## SrVO3 (P21/m)
r2SCAN+U and HSE06 results
frequency of the highest polar LO mode: 894 cm^-1

## ZrRh2Pt8 (C2/m)
DFT-r2SCAN results
zz component of the Zr electric-field-gradient tensor in its principal axis system: -1.06 ×10²¹ V/m²
EFG asymmetry parameter η at the Zr site: 0.17
magnitude of the Zr quadrupole coupling constant: 4.51 MHz
highest NQR transition frequency for Zr: 1.35 MHz
zz component of the Rh electric-field-gradient tensor in its principal axis system: 1.19 ×10²¹ V/m²

## orthorhombic SrNbO2N (Ima2), electron transport
HSE06 + SOC results
Seebeck coefficient at 600 K and a carrier concentration of 1e+18 cm⁻³: -528 μV K⁻¹
Seebeck coefficient at 600 K and a carrier concentration of 1e+19 cm⁻³: -332 μV K⁻¹
Seebeck coefficient at 600 K and a carrier concentration of 1e+20 cm⁻³: -161 μV K⁻¹
Seebeck coefficient at 600 K and a carrier concentration of 1e+21 cm⁻³: -94 μV K⁻¹

## V2Cu3Ni3 (Pmmm)
GAM results
magnetic moment per atom: 0.65 μB per atom

## hexagonal Gd5Ge3C (P63/mcm)
DFT-r2SCAN results
d(log moment)/d(log volume): -0.04
modulus of hydrostatic compression: 74.5 GPa

## orthorhombic BaCaMgP2 (Cmc21)
diffusion Monte Carlo on cohesion (with LDA's fixed nodes) results
DMC cohesive energy: 3.626 eV/atom

## orthorhombic CaTiN2 (Pmmn), positive charge carriers (holes)
HSE06 + SOC results
Seebeck coefficient at 600 K and a carrier concentration of 1e+18 cm⁻³: 568 μV K⁻¹
Seebeck coefficient at 600 K and a carrier concentration of 1e+19 cm⁻³: 373 μV K⁻¹
Seebeck coefficient at 600 K and a carrier concentration of 1e+20 cm⁻³: 203 μV K⁻¹
Seebeck coefficient at 600 K and a carrier concentration of 1e+21 cm⁻³: 89 μV K⁻¹

## orthorhombic Ru2IrCo3Ni2 (Pmmm), biaxially strained by -1.5% in the (001) plane
DFT-PBEsol results
average volume per atom: 11.4 Å³/atom

## trigonal Ba2(OH)2ICl (P3m1)
r2SCAN shifted to the HSE06 gap + SOC results
lowest photon energy with direct absorption coefficient α_dir ≥ 1 μm⁻¹: 5.20 eV
computed onset–gap separation (E_onset − E_gap): 0.83 eV
lowest photon energy with direct absorption coefficient α_dir ≥ 10 μm⁻¹: 5.65 eV
direct contribution to the absorption coefficient at 589 nm: 0.00 per μm
ideal solar cell efficiency for a 0.5 μm thick absorber with direct absorption only: 0.0 %

## rhombohedral Pb2O3 (R-3), temperature: 600 K
r2SCAN+rVV10 results
median free path of the heat carriers: 17 nm
median v_g of heat-carrying phonons: 1.7 km s⁻¹
median phonon lifetime (heat-carrying modes): 8.5 ps

## C16H22O8 (P-1), at 1 GPa
DFT-r2SCAN results
harmonic mean of the directional hole effective masses: 2.389 mₑ

## amorphous Hf0.52Sr0.19Si0.18Zr0.11O1.81
r2SCAN+rVV10 results
remark: a learned potential made the glass
average Born dynamical charge of hafnium: 4.66 e
average Born dynamical charge of oxygen: -2.24 e
average Born dynamical charge of silicon: 3.33 e
average Born dynamical charge of strontium: 2.60 e
average Born dynamical charge of zirconium: 4.83 e

## Al2S3, Zn_Al (6-fold site) in a sheet, 1 out of 8
r2SCAN+rVV10 results
total magnetic moment per cell: 1 μB
largest single-site spin moment (m_max): 0.224 μB

## tetragonal Ba13Sn8Si6As22 (I-42m), Vac_As, lattice site 8i, frac. coords [0.17, 0.17, 0.97]
r2SCAN+rVV10 with HSE06 band edges results
E_ZPL (hole capture, initial charge -1): 0.71 eV
reorganization energy for hole capture by the q = -1 defect: 0.38 eV
average vibrational quantum for hole capture by a center of charge -1: 9 meV
S (Huang–Rhys, lower bound) for h⁺ capture at q = -1: 44.3
ΔE_b (classical, nonradiative hole capture, q = -1): 0.07 eV

## orthorhombic BaPt2Ga (Pmmn)
DFT-r2SCAN results
orbital-resolved DOS at E_F for Ba 5d (eV⁻¹ per Ba atom): 0.20
orbital-resolved DOS at E_F for Pt 5d (eV⁻¹ per Pt atom): 0.16
orbital-resolved DOS at E_F for Ga 4s (eV⁻¹ per Ga atom): 0.061
orbital-resolved DOS at E_F for Ga 4p (eV⁻¹ per Ga atom): 0.43

## trigonal RbCu2SbSe4 (P3121)
DFT-r2SCAN results
average volume per atom: 26.9 Å³/atom